Computed values

We ran r²SCAN with HSE06 band edges on a N self-interstitial in rhombohedral In2(CN2)3 (R-3c) (remark: further charges may be stable) and found that its zero-phonon line for hole capture in charge state -1 is 2.11 eV, its reorganization energy for hole capture by the q = -1 defect is 0.94 eV, its average phonon energy for hole capture in charge state -1 is 95 meV, its lower bound on the electron–phonon coupling strength (Huang–Rhys S) for hole capture at defect charge -1 is 9.9, its classical barrier for nonradiative hole capture in charge state -1 is 0.36 eV and its peak photon energy emitted if hole capture by the -1 charge state is radiative is 1.17 eV.
We ran HSE06+D3(BJ) on rhombohedral Bi4TeSeS (R3m) ((1,1) superlattice) and found that its formation energy from the elements is -0.28 eV/atom.
We ran r²SCAN+rVV10 on monoclinic BiSnCl5 (P2_1/c) and found that its calculated density is 4.57 g cm⁻³, its E_hull (compound itself excluded from the hull) is 11 meV per atom and its cohesive energy of the solid is 3.01 eV/atom.
When orthorhombic CaRhPtAl5 (Imm2) is calculated with r²SCAN, the principal component of the electric field gradient at the calcium site is 3.61 ×10²¹ V/m², the asymmetry parameter η of the Ca EFG tensor is 0.30, the abs(CQ) for Ca is 3.57 MHz, the highest-frequency Ca NQR line is 0.757 MHz, the principal component of the electric field gradient at the rhodium site is 4.30 ×10²¹ V/m² and the asymmetry parameter η of the Rh EFG tensor is 0.26.
When monolayer WSSe (S side down) on Mo(100) is calculated with r²SCAN+rVV10, the unrelaxed work of adhesion is 1.844 J/m^2, the interfacial spacing is 2.199 Å, the contact work function is 3.910 eV and the change in vacuum level upon adsorption of the 2D material is -0.088 eV.
When trigonal K3YPu2O9 (P-3m1) is calculated with r²SCAN, the effective density of states for holes at room temperature is 6.1e+20 cm^-3, the VB1–VB2 splitting in the spin channel of the VBM is 0.02 eV and the energy spacing ΔE between the α- and β-spin valence-band tops is 1.11 eV.
We ran r²SCAN+U on tetragonal Sr2FeSnO6 (P4/mmm) and found that its net spin moment is 0.40 μB per atom.
We ran r²SCAN on tetragonal CuMg2InTe4 (I-42m) and found that its cell volume per atom is 32.0 Å³/atom.
When a-Ge8As8Sb5Se79 (at.%) is calculated with r²SCAN with HSE06's shift (remark: a learned potential made the glass), the optical constant n at 1550 nm is 2.703.
We ran r²SCAN with spin–orbit coupling on monoclinic Ba7In2Se6F8 (C2/m) and found that its relaxation-time-normalized electrical conductivity of the undoped crystal along its most conductive axis at 900 K is 0.00068 ×10¹⁸ per Ω m s, its σ/τ (no doping, second principal direction, T = 900 K) is 0.00013 ×10¹⁸ per Ω m s and its undoped σ/τ along the least conducting axis at 900 K is 2.3e-05 ×10¹⁸ per Ω m s.
When Ba2MoO3F4 (Cc) is calculated with r²SCAN, the formation energy relative to the convex hull is 0.0 meV per atom, the cohesive energy of the solid is 5.54 eV/atom and the calculated density is 5.25 g cm⁻³.
When hexagonal LaAgAu (P-6m2) is calculated with r²SCAN, the interband ε2 at 0.5 eV is 51, the interband ε2 at 0.75 eV is 46, the interband ε2 at 1 eV is 39, the interband ε2 at 1.25 eV is 35, the interband ε2 at 1.5 eV is 22 and the interband ε2 at 2 eV is 7.7.
We ran PET-OMAD-S (machine-learned potential) on orthorhombic Tl2PdSe2 (Immm) and found that its bulk modulus K is 35 GPa.
We ran r²SCAN on cubic V2MoIn(110) surface (Fm-3m) and found that its surface energy per unit area is 1.82 J/m^2.
When orthorhombic Sb6O7(SO4)2 (Ccc2) is calculated with r²SCAN, the bandgap pressure coefficient αP is 28.9 meV/GPa, the calculated band gap volume deformation potential is -1.19 eV and the bulk modulus (K) is 41.3 GPa.
When BaAg3AuCd (P-6m2) (spin-orbit: if heavy) is calculated with the Boltzmann equation for a metal (on r²SCAN's electron-phonon coupling, with PBEsol's spin-orbit correction), the ρph(300 K) is 20.49 uOhm cm, the phonon-limited resistivity at room temperature along the most conductive direction (r2SCAN, with any spin-orbit correction) is 11.74 uOhm cm, the resistivity anisotropy ρ_max/ρ_min (r2SCAN, with any spin-orbit correction) is 2.78, the electron mean free path λ at room temperature (r2SCAN, with any SOC correction) is 7.8 nm, the τ_Drude (300 K, r2SCAN, SOC-corrected where applicable) is 8.5 fs and the r2SCAN square-wire resistivity ρ (w = 8 nm, T = 300 K, any SOC correction included) is 19.1 uOhm cm.